Simulation summary

According to r²SCAN, Pd8Si2Te (C2/m, monoclinic) has a 4d-projected electron count per Pd site in the occupied bands of 9.3, an occupied Pd 4d band centre relative to E_F of -3.17 eV, a 3p-projected electron count per Si site in the occupied bands of 2.7, an occupied Si 3p band centre relative to E_F of -4.67 eV, a 5s-projected electron count per Te site in the occupied bands of 1.7 and an occupied Te 5s band centre relative to E_F of -12.53 eV.
At the r2SCAN+rVV10 level, C14H22N8O12 (P-1, triclinic) shows a 2p-projected electron count per C site in the occupied bands of 2.8, a centroid of the occupied C 2p PDOS (E_VBM = 0) of -5.33 eV, a 1s-projected electron count per H site in the occupied bands of 0.6, a centroid of the occupied H 1s PDOS (E_VBM = 0) of -6.20 eV, a 2p-projected electron count per O site in the occupied bands of 4.5 and a centroid of the occupied O 2p PDOS (E_VBM = 0) of -2.93 eV.
According to r²SCAN, Ti5Sn3N (P63/mcm, hexagonal) has a 3d-projected electron count per Ti site in the occupied bands of 2.9, an occupied Ti 3d band centre relative to E_F of -1.80 eV, a 5s-projected electron count per Sn site in the occupied bands of 1.4, an occupied Sn 5s band centre relative to E_F of -8.12 eV, a 5p-projected electron count per Sn site in the occupied bands of 3.1 and an occupied Sn 5p band centre relative to E_F of -3.06 eV.
According to r2SCAN+rVV10, C7H19CoN12 (P-1, triclinic) has a 3d-projected electron count per Co site in the occupied bands of 7.4, a centroid of the occupied Co 3d PDOS (E_VBM = 0) of -1.28 eV, a 2p-projected electron count per C site in the occupied bands of 3.0, a centroid of the occupied C 2p PDOS (E_VBM = 0) of -5.46 eV, a 2p-projected electron count per N site in the occupied bands of 3.3 and a centroid of the occupied N 2p PDOS (E_VBM = 0) of -5.11 eV.
At the r²SCAN level, EuCu5In (R-3m, rhombohedral) shows a 5d-projected electron count per Eu site in the occupied bands of 2.2, an occupied Eu 5d band centre relative to E_F of -3.20 eV, a 4f-projected electron count per Eu site in the occupied bands of 6.8, an occupied Eu 4f band centre relative to E_F of -0.42 eV, a 3d-projected electron count per Cu site in the occupied bands of 9.8 and an occupied Cu 3d band centre relative to E_F of -3.08 eV.
At the r²SCAN level, Ni2CuGa (P4/mmm) shows a 3d-projected electron count per Ni site in the occupied bands of 8.9, an occupied Ni 3d band centre relative to E_F of -1.74 eV, a 3d-projected electron count per Cu site in the occupied bands of 9.7, an occupied Cu 3d band centre relative to E_F of -3.20 eV, a 4s-projected electron count per Ga site in the occupied bands of 1.3 and an occupied Ga 4s band centre relative to E_F of -7.34 eV.
At the r²SCAN level, SrPbTeO6 (P-31c, trigonal) shows a 6s-projected electron count per Pb site in the occupied bands of 0.9, a centroid of the occupied Pb 6s PDOS (E_VBM = 0) of -6.66 eV, a 6p-projected electron count per Pb site in the occupied bands of 0.9, a centroid of the occupied Pb 6p PDOS (E_VBM = 0) of -3.19 eV, a 5s-projected electron count per Te site in the occupied bands of 0.7 and a centroid of the occupied Te 5s PDOS (E_VBM = 0) of -8.95 eV.
At the r²SCAN level, HfGaSn (Cmcm) shows a 5d-projected electron count per Hf site in the occupied bands of 3.2, an occupied Hf 5d band centre relative to E_F of -2.19 eV, a 4s-projected electron count per Ga site in the occupied bands of 1.1, an occupied Ga 4s band centre relative to E_F of -6.61 eV, a 4p-projected electron count per Ga site in the occupied bands of 2.3 and an occupied Ga 4p band centre relative to E_F of -3.13 eV.
According to r²SCAN, Ti4N3 (Cmmm, orthorhombic) has a 3d-projected electron count per Ti site in the occupied bands of 2.6, an occupied Ti 3d band centre relative to E_F of -3.14 eV, a 2p-projected electron count per N site in the occupied bands of 4.2 and an occupied N 2p band centre relative to E_F of -5.62 eV.
According to r²SCAN, CaPdZn11 (C2/m) has a 4d-projected electron count per Pd site in the occupied bands of 9.6, an occupied Pd 4d band centre relative to E_F of -3.61 eV, a 3d-projected electron count per Zn site in the occupied bands of 10 and an occupied Zn 3d band centre relative to E_F of -7.67 eV.
At the r²SCAN level, La2AgAu (Pmc21) shows a 5d-projected electron count per Au site in the occupied bands of 9.5 and an occupied Au 5d band centre relative to E_F of -5.00 eV.
At the r²SCAN level, Sr2Pt4AuAs3 (P-4m2, tetragonal) shows a 5d-projected electron count per Pt site in the occupied bands of 9.0, an occupied Pt 5d band centre relative to E_F of -3.45 eV, a 5d-projected electron count per Au site in the occupied bands of 9.7, an occupied Au 5d band centre relative to E_F of -4.51 eV, a 4s-projected electron count per As site in the occupied bands of 1.7 and an occupied As 4s band centre relative to E_F of -11.84 eV.
According to r²SCAN, CaAg4Zn (Pmma, orthorhombic) has a 4d-projected electron count per Ag site in the occupied bands of 9.9, an occupied Ag 4d band centre relative to E_F of -5.00 eV, a 3d-projected electron count per Zn site in the occupied bands of 10 and an occupied Zn 3d band centre relative to E_F of -7.89 eV.
At the r2SCAN+rVV10 level, C12H18BrN4O3Re (P-1, triclinic) shows a 2p-projected electron count per N site in the occupied bands of 3.5, a centroid of the occupied N 2p PDOS (E_VBM = 0) of -5.38 eV, a 1s-projected electron count per H site in the occupied bands of 0.6, a centroid of the occupied H 1s PDOS (E_VBM = 0) of -5.39 eV, a 5d-projected electron count per Re site in the occupied bands of 5.8 and a centroid of the occupied Re 5d PDOS (E_VBM = 0) of -2.03 eV.
At the r²SCAN level, Hf4C3P (R-3m, rhombohedral) shows a 5d-projected electron count per Hf site in the occupied bands of 2.8, a 2p-projected electron count per C site in the occupied bands of 3.4, an occupied C 2p band centre relative to E_F of -3.43 eV, a 3p-projected electron count per P site in the occupied bands of 3.8 and an occupied P 3p band centre relative to E_F of -3.74 eV.
According to r²SCAN, Ta2AlB (P63/mmc, hexagonal) has a 5d-projected electron count per Ta site in the occupied bands of 3.9, an occupied Ta 5d band centre relative to E_F of -2.68 eV, a 3p-projected electron count per Al site in the occupied bands of 2.2, an occupied Al 3p band centre relative to E_F of -2.88 eV, a 2p-projected electron count per B site in the occupied bands of 2.5 and an occupied B 2p band centre relative to E_F of -3.25 eV.
According to r²SCAN, filled skutterudite NdFe4Sb12 has a 5d-projected electron count per Nd site in the occupied bands of 2.3, an occupied Nd 5d band centre relative to E_F of -3.14 eV, a 3d-projected electron count per Fe site in the occupied bands of 7.1, an occupied Fe 3d band centre relative to E_F of -1.76 eV, a 5s-projected electron count per Sb site in the occupied bands of 1.7 and an occupied Sb 5s band centre relative to E_F of -9.44 eV.
At the r²SCAN level, V3InC (Cmcm, orthorhombic) shows a 3d-projected electron count per V site in the occupied bands of 3.9, an occupied V 3d band centre relative to E_F of -2.09 eV, a 5s-projected electron count per In site in the occupied bands of 1.2, an occupied In 5s band centre relative to E_F of -6.43 eV, a 5p-projected electron count per In site in the occupied bands of 2.6 and an occupied In 5p band centre relative to E_F of -2.88 eV.
According to r²SCAN, SrPdTeO6 (P312, trigonal) has a 4d-projected electron count per Pd site in the occupied bands of 7.8, a centroid of the occupied Pd 4d PDOS (E_VBM = 0) of -3.46 eV, a 5s-projected electron count per Te site in the occupied bands of 0.7, a centroid of the occupied Te 5s PDOS (E_VBM = 0) of -9.38 eV, a 5p-projected electron count per Te site in the occupied bands of 1.2 and a centroid of the occupied Te 5p PDOS (E_VBM = 0) of -5.38 eV.
According to r²SCAN, YTaO2(TeO3)2 (Cmce, orthorhombic) has a 5p-projected electron count per Te site in the occupied bands of 1.9, a centroid of the occupied Te 5p PDOS (E_VBM = 0) of -4.71 eV, a 2p-projected electron count per O site in the occupied bands of 4.9 and a centroid of the occupied O 2p PDOS (E_VBM = 0) of -2.97 eV.
According to r²SCAN, Ba4LaPt3O12 (C2/m, monoclinic) has a 5p-projected electron count per Ba site in the occupied bands of 5.9, an occupied Ba 5p band centre relative to E_F of -11.66 eV, a 5d-projected electron count per La site in the occupied bands of 1.4, an occupied La 5d band centre relative to E_F of -3.06 eV, a 4f-projected electron count per La site in the occupied bands of 0.3 and an occupied La 4f band centre relative to E_F of -1.93 eV.
According to r²SCAN, LaCo2Zn9 (I41/amd) has a 5d-projected electron count per La site in the occupied bands of 3.1, an occupied La 5d band centre relative to E_F of -2.26 eV, a 4f-projected electron count per La site in the occupied bands of 0.2, an occupied La 4f band centre relative to E_F of -1.49 eV, a 3d-projected electron count per Co site in the occupied bands of 8.0 and an occupied Co 3d band centre relative to E_F of -1.96 eV.
According to r²SCAN, AuSn (Pnma, orthorhombic) has a 5d-projected electron count per Au site in the occupied bands of 9.6, an occupied Au 5d band centre relative to E_F of -4.96 eV, a 5s-projected electron count per Sn site in the occupied bands of 1.7, an occupied Sn 5s band centre relative to E_F of -6.97 eV, a 5p-projected electron count per Sn site in the occupied bands of 2.5 and an occupied Sn 5p band centre relative to E_F of -3.61 eV.
At the r²SCAN level, Ra2AgScO4 (P4/mmm, tetragonal) shows a 4d-projected electron count per Ag site in the occupied bands of 9.6, a centroid of the occupied Ag 4d PDOS (E_VBM = 0) of -3.64 eV, a 3d-projected electron count per Sc site in the occupied bands of 1.3, a centroid of the occupied Sc 3d PDOS (E_VBM = 0) of -2.21 eV, a 2p-projected electron count per O site in the occupied bands of 5.2 and a centroid of the occupied O 2p PDOS (E_VBM = 0) of -1.63 eV.
At the r²SCAN level, tetragonal ADA (ADA) shows a 2p-projected electron count per N site in the occupied bands of 4.2, a centroid of the occupied N 2p PDOS (E_VBM = 0) of -6.23 eV, a 1s-projected electron count per H site in the occupied bands of 0.4, a centroid of the occupied H 1s PDOS (E_VBM = 0) of -6.28 eV, a 4s-projected electron count per As site in the occupied bands of 0.5 and a centroid of the occupied As 4s PDOS (E_VBM = 0) of -8.28 eV.
At the r2SCAN+U level, Ba2YCoO5 (P21, monoclinic) shows a 5p-projected electron count per Ba site in the occupied bands of 5.9, a centroid of the occupied Ba 5p PDOS (E_VBM = 0) of -10.56 eV, a 4d-projected electron count per Y site in the occupied bands of 1.3, a centroid of the occupied Y 4d PDOS (E_VBM = 0) of -1.79 eV, a 3d-projected electron count per Co site in the occupied bands of 6.9 and a centroid of the occupied Co 3d PDOS (E_VBM = 0) of -4.17 eV.
At the r²SCAN level, Ta3IrN (Cmcm) shows a 5d-projected electron count per Ta site in the occupied bands of 3.8, an occupied Ta 5d band centre relative to E_F of -3.27 eV, a 5d-projected electron count per Ir site in the occupied bands of 7.8, an occupied Ir 5d band centre relative to E_F of -3.89 eV, a 2p-projected electron count per N site in the occupied bands of 4.1 and an occupied N 2p band centre relative to E_F of -6.90 eV.
At the r2SCAN+rVV10 level, Pb5GeBr12 (C2/m) shows a 6s-projected electron count per Pb site in the occupied bands of 2.0, a centroid of the occupied Pb 6s PDOS (E_VBM = 0) of -6.65 eV, a 6p-projected electron count per Pb site in the occupied bands of 1.4, a 4s-projected electron count per Ge site in the occupied bands of 2.0, a centroid of the occupied Ge 4s PDOS (E_VBM = 0) of -5.89 eV and a 4p-projected electron count per Ge site in the occupied bands of 1.6.
At the r²SCAN level, La2WO6 (P2/c, monoclinic) shows a 2p-projected electron count per O site in the occupied bands of 4.8 and a centroid of the occupied O 2p PDOS (E_VBM = 0) of -1.95 eV.
According to r²SCAN, Hf2ZrNi2AuZn3 (Amm2, orthorhombic) has a 5d-projected electron count per Hf site in the occupied bands of 3.4, an occupied Hf 5d band centre relative to E_F of -2.36 eV, a 4d-projected electron count per Zr site in the occupied bands of 3.4, an occupied Zr 4d band centre relative to E_F of -2.20 eV, a 3d-projected electron count per Ni site in the occupied bands of 8.8 and an occupied Ni 3d band centre relative to E_F of -2.30 eV.
According to r²SCAN, K2Li2GeO4 (P-1, triclinic) has a 3p-projected electron count per K site in the occupied bands of 6.0, a centroid of the occupied K 3p PDOS (E_VBM = 0) of -12.07 eV, a 4s-projected electron count per Ge site in the occupied bands of 0.6, a centroid of the occupied Ge 4s PDOS (E_VBM = 0) of -5.91 eV, a 4p-projected electron count per Ge site in the occupied bands of 1.0 and a centroid of the occupied Ge 4p PDOS (E_VBM = 0) of -3.08 eV.
According to r²SCAN, PdCr2Se4 (Fd-3m, cubic) has a 4d-projected electron count per Pd site in the occupied bands of 9.0, an occupied Pd 4d band centre relative to E_F of -2.41 eV, a 3d-projected electron count per Cr site in the occupied bands of 4.8, an occupied Cr 3d band centre relative to E_F of -2.09 eV, a 4p-projected electron count per Se site in the occupied bands of 4.5 and an occupied Se 4p band centre relative to E_F of -3.20 eV.